Simulation summary

PBEsol predicts that CdZn4S4Te (space group R3m) has a formation enthalpy of -0.65 eV atom⁻¹.
r2SCAN gives Sr2NiPd4Sb3 (space group P-4m2) a N_4d(EF) of Sr in states/(eV·Sr atom) of 0.35, a N_3d(EF) of Ni in states/(eV·Ni atom) of 1.10, a N_4d(EF) of Pd in states/(eV·Pd atom) of 0.30, a N_5s(EF) of Sb in states/(eV·Sb atom) of 0.031 and a N_5p(EF) of Sb in states/(eV·Sb atom) of 0.52.
r²SCAN+rVV10 gives Na₆Zn₅Mo₁₁N₂₂ (space group P3m1) a mass per unit volume of 6.49 g/cm3, a ΔE vs. competing phases of 2 meV atom⁻¹, a cohesive energy of 4.78 eV atom⁻¹ and an electronic density of states at the Fermi level N(EF) of 0.26 per eV per atom.
r²SCAN+rVV10 with HSE06 band edges predicts that R-3m KLaO2(0001) on Pmn21 Cu2CdGeS4(010) has an Ev(film) - Ev(substrate) of 1.07 eV and an Ec(film) - Ec(substrate) of 4.51 eV.
r²SCAN+SOC predicts that Au₆Cu₃Ga₂ (space group P1̄) has a DOS within ~0.4 eV of EF of 0.282 states/eV per atom.
r2SCAN predicts that MgAgAl₂ (space group Cmcm) has an elastic modulus c44 of 39.7 GPa, an elastic modulus c55 of 52.6 GPa and an elastic modulus c66 of 21.1 GPa.
r2SCAN gives B2 TiRu (space group Pm-3m) (at 300 K) (remark: metallic, and in good metals electrons carry most of the heat; the lattice part leaves out scattering by electrons, so may be too high) a κel at 300 K from the Wiedemann–Franz relation of 140 W/mK, a κL of 74 W/mK, an isotopically pure κph of 120 W/mK, a phonon thermal conductivity κph in grains of size 100 nm of 44 W/mK, a thermal diffusivity α (lattice only) of 28 mm²/s, a ρc_v of 2.61 MJ/(m³ K) and a heat-capacity-weighted relative anharmonic linewidth (% of phonon frequency) of 0.15.
MACE-MPA-0 (machine-learned potential) gives Ni₂CuZn₅ (space group I4/mmm) a minimum optical phonon frequency ω_min at the Γ point (imaginary modes negative) of 77.82 cm^-1.
r²SCAN+rVV10 gives the (111̄) face of monoclinic silver orthovanadate a surface χ (semilocal DFT) of 4.53 eV and a surface ionization potential (semilocal DFT) of 5.61 eV.
r²SCAN+SOC gives Li3NdSb2 (space group P-3m1) (remark: The undoped crystal's own electrons and holes change the coefficient by 10 μV/K or more up to 10¹⁹ per cm³ at 300 K, up to 10²⁰ at 600 K and up to 10²⁰ at 900 K, and the second set's often at heavier doping and lower temperature too. Those values, of which some even have their sign reversed, hang on the overlap, and on giving electrons and holes the same relaxation time. r2SCAN can close a real gap. In the DFT code and without spin-orbit coupling, HSE06 gives these bands a gap of 0.07 eV) a conductivity-to-relaxation-time ratio (undoped, a direction, 300 K) of 5.7 ×10¹⁸ per Ω m s, a conductivity-to-relaxation-time ratio (undoped, a direction, 600 K) of 8.6 ×10¹⁸ per Ω m s, a conductivity-to-relaxation-time ratio (undoped, a direction, 900 K) of 13 ×10¹⁸ per Ω m s, a c-axis electrical conductivity per relaxation time σ/τ of the undoped material at 300 K of 10 ×10¹⁸ per Ω m s, a c-axis electrical conductivity per relaxation time σ/τ of the undoped material at 600 K of 13 ×10¹⁸ per Ω m s and a c-axis electrical conductivity per relaxation time σ/τ of the undoped material at 900 K of 16 ×10¹⁸ per Ω m s.
r²SCANh predicts that La₃CI₆ (space group P1̄) has a magnetization M of 0.00 μ_B/atom.
r²SCAN+U gives Mg2Mo3O8 (space group P63mc) a sum of the elastic compliance constants s11 and s12 at 0 K of 2.51 1/TPa, an elastic compliance constant s13 at T = 0 K of -1.05 1/TPa and an elastic compliance constant s33 at T = 0 K of 5.08 1/TPa.
r²SCAN+U predicts that a neutral O-site vacancy (V_O) in orthorhombic CaMoO₃ (Wyckoff position 8d at (0.21, 0.55, 0.69), in the O-rich limit) has a defect formation enthalpy ΔHf of 5.26 eV.
HSE06 gives amorphous SiTaOxNy (Si:Ta = 82:18, O:N = 89:11) (remark: a learned potential made the glass) a computed Eg including tail states of 3.880 eV.
r2SCAN gives Y₄GeN₃ (space group P6₃/mmc) a B0 of 133 GPa.
r²SCAN+U predicts that YFeCrO₅ (space group P2₁/c) has an effective mass of electrons at an angle of 2° to [101] of 2.0 m₀, an electron effective mass me* along the b direction of 3.5 m₀ and an effective mass of electrons at an angle of 24° to [101̄] of 6.6 m₀.